[r2SCAN+rVV10 with HSE06 band edges] TmOI(001) [P4/nmm]/BaHfN2(001) [P4/nmm] heterointerface (remark: 4f levels left out): valence offset (film less substrate) = -3.20 eV, conduction offset (film less substrate) = -1.33 eV
[r2SCAN+rVV10 with HSE06 band edges] SrMg2Sb2(0001) [P-3m1]/BaSnO3(110) [Pm-3m] heterointerface: valence offset (film less substrate) = 3.01 eV, conduction offset (film less substrate) = 1.72 eV
[r2SCAN+rVV10 with HSE06 band edges] Sc2O3(110) [Ia-3]/AlInP2(112) [P-4m2] [zincblende (110)] heterointerface: valence offset (film less substrate) = -2.07 eV, conduction offset (film less substrate) = 1.43 eV
[r2SCAN+rVV10 with HSE06 band edges] KErS2(0001) [R-3m]/MgTe2(110) [Pa-3] heterointerface (remark: 4f levels left out): valence offset (film less substrate) = 1.21 eV, conduction offset (film less substrate) = 2.66 eV